Simulation summary

Within DFT (r2SCAN), stannite-type copper manganese tin sulfide (at 300 K) is found to have a phonon thermal conductivity in the a direction inside one 100 nm grain of 3.2 W m⁻¹ K⁻¹, a κL ∥ b (within one 100 nm grain) of 3.2 W m⁻¹ K⁻¹ and an intragrain lattice thermal conductivity along c for a grain size of 100 nm of 2.8 W m⁻¹ K⁻¹. 4H SiC(11-20) on a TaON(100) [P21/c] substrate was studied in r2SCAN+rVV10 with HSE06 band edges, where its ΔEv (SiC relative to TaON) equals 1.13 eV and its ΔEc (SiC relative to TaON) equals 1.20 eV. tetragonal Nb2Pd9Cu (P4/mmm) was studied in DFT (r2SCAN), where its ωp equals 2.92 eV, its root-mean-square Fermi velocity equals 3.92 ×10⁵ m/s, its ρ0λ product equals 27.1 ×10⁻¹⁶ Ω m², its minimum plasma frequency equals 2.05 eV, its plasma frequency along the direction where it is highest equals 3.27 eV and its resistivity scaling figure of merit ρλ for the best axis equals 21.7 ×10⁻¹⁶ Ω m². rhombohedral CaBi2PdO6 (R3) was studied in DFT (r2SCAN) (remark: signs depend on the cell's orientation), where its piezoelectric modulus e11 equals -2.08 C m⁻², its piezoelectric modulus e14 equals -1.42 C m⁻², its piezoelectric modulus e15 equals -2.35 C m⁻², its piezoelectric modulus e22 equals -2.14 C m⁻², its piezoelectric modulus e31 equals -2.08 C m⁻² and its piezoelectric modulus e33 equals -1.82 C m⁻². Within DFT (r2SCAN), orthorhombic MgZr3As4 (Cmmm) is found to have a single-crystal elastic constant C11 of 182 GPa, a single-crystal elastic constant C12 of 44.8 GPa, a single-crystal elastic constant C13 of 94.3 GPa, a single-crystal elastic constant C22 of 238 GPa, a single-crystal elastic constant C23 of 36.5 GPa and a single-crystal elastic constant C33 of 191 GPa. orthorhombic LuSc2In2N5 (Imm2) was studied in DFT (PBEsol), where its incompressibility equals 193 GPa. Within HSE06+D3, trigonal InSiS3 (P-31m) (-1% biaxial strain in the (0001) plane) (remark: without LO-TO splitting) is found to have a top zone-centre optical mode of 607 cm^-1. Within DFT (PBEsol), the neutral tellurium vacancy in tetragonal La5InTe4 (I4/m) (30-atom cell, from the pure elements) is found to have a defect formation enthalpy ΔHf of 4.17 eV. monoclinic Nb3CTe3 (P21/m) was studied in DFT (r2SCAN), where its volume equals 21.2 Å3/atom. tetragonal Ir3CuZn4 (100) (I4/mmm) (8.4 Å film) was studied in SG4, where its density of electronic states g(E) within roughly 0.2 eV on either side of the Fermi level equals 0.547 states/eV per atom. orthorhombic PbSi4C (Imm2) (-2.4% uniaxial strain along [010]) was studied in hybrid DFT (HSE06), where its volume equals 18.9 Å3/atom. monoclinic CuZn6Al2 (C2/m) was studied in DFT (r2SCAN), where its energy width ΔE of the hyperbolic window equals 0.00 eV and its average interband dielectric loss factor ε″ over the 800–2500 nm band equals 62. N on O's site in ZrO2 (Pca21) (site 4a at 0.13 0.43 0.36) was studied in r2SCAN with HSE06 band edges (remark: further charges may be stable), where its full width at half maximum of the emission band at 300 K for electron capture at charge 0 equals 0.63 eV. cubic W3Fe (Fm-3m) was studied in AM05 (remark: not the ground state), where its min. optical phonon freq. at Γ (imag. as negative) equals 156.7 cm^-1. hexagonal Sc2RuGa3 (P63/mmc) was studied in DFT (r2SCAN), where its average interband dielectric loss factor ε″ over the 800–2500 nm band equals 31. orthorhombic MnIrPtAu (Pmmm) was studied in hybrid DFT (HSE06), where its ΔEf equals -0.19 eV atom⁻¹. Within DFT (r2SCAN), CaAuZn2Si (I4mm) is found to have a DOS at EF with SOC of 0.28 per eV per atom. Within MACE-MPA-0 (machine-learned potential), cubic TiFeCoAl (F-43m) is found to have an isotropic aggregate VP of 7.284 km/s, a polycrystalline shear wave velocity of 4.177 km/s and an elastic Debye temperature θD of 598.5 K. Within DFT (r2SCAN), Mn2CoGe (P4/mmm) is found to have a ΔEf of -0.19 eV atom⁻¹. Within DFT (r2SCAN), tetragonal ScHfNi2Sb2 (I-42d) is found to have a mean Sc Bader volume of 11.4 Å3, a mean Hf Bader volume of 14.9 Å3, a mean Ni Bader volume of 15.9 Å3 and a mean Sb Bader volume of 27.0 Å3. Within r2SCAN shifted to the HSE06 gap, NaTeF5 (Pnma) is found to have a threshold energy for direct absorption of 1 per micrometer of 7.12 eV, a calculated excess of the optical onset over the energy gap of 0.21 eV, a threshold energy for direct absorption of 10 per micrometer of 7.20 eV, an α_direct at λ = 589 nm of 0.00 per μm and a photovoltaic efficiency limit of a 0.5 μm film from direct optical transitions of 0.0 %. Phosphorus substituting for arsenic in monoclinic BeAs2 (C2/c) (site 8f at 0.17 0.06 0.93, in the growth that favours it most) was studied in r2SCAN with HSE06 band edges, where its formation energy ΔEf with the Fermi level at the center of the bandgap equals 0.04 eV. Li2PbCuF8 (Cmmm) was studied in DFT (r2SCAN), where its volume equals 11.8 Å3/atom. orthorhombic Ti3Ga2Al (010) (Cmmm) (outermost layer TiGa, subsurface TiAl) was studied in DFT (r2SCAN), where its mean tensile surface stress (τ11 + τ22)/2 equals 3.1 N/m. Within DFT (r2SCAN), NaLiZnO2 (P3m1) (-1.2% uniaxial strain along [0001]) is found to have a hole effective mass (harmonic mean over directions) of 1.150 m_0, an energy difference ΔE with respect to the unstrained lattice of 0.576 meV per atom and an applied uniaxial stress (σ > 0 for tension) of -1.279 GPa. cadmium tin phosphide chalcopyrite (-2% biaxial strain in the (100) plane) was studied in DFT (r2SCAN), where its hole effective mass (harmonic mean over directions) equals 0.159 m_0, its energy difference ΔE with respect to the unstrained lattice equals 5.991 meV per atom and its ⟨σ∥⟩ (tension positive) equals -1.843 GPa. Ag3F (P21/m) was studied in DFT (r2SCAN), where its optical absorption per unit volume of a small spherical particle in water between 400 and 700 nm equals 40 μm²/μm³ and its optical absorption per unit volume of a small spherical particle in water between 700 and 1350 nm equals 5.7 μm²/μm³. Within DFT (r2SCAN), orthorhombic Zr4PtC2 (Cmcm) is found to have a volume of 16.5 Å3/atom. Within hybrid DFT (HSE06), rhenium substituting for zinc in stannite Cu2ZnGeTe4 (1 in 4) is found to have a calculated ε(lowest unoccupied) − ε(highest occupied) of 0.000 eV. Within hybrid DFT (HSE06), tetragonal Ag2MgSnSe4 (112) (I-4) (outermost layer 3 Se (out of 4 Se), subsurface Ag2MgSn, from the bulk band edges) is found to have an E_vac − E_VBM of 6.51 eV. monoclinic KTl2Br4 (P2/m) was studied in r2SCAN+rVV10, where its net spin moment equals 0.00 μB per atom. Within hybrid DFT (HSE06), orthorhombic lithium manganate(V) (Pmn21) is found to have a max. abs. magnetic moment per Mn atom (within atomic spheres) of 1.60 Bohr magnetons.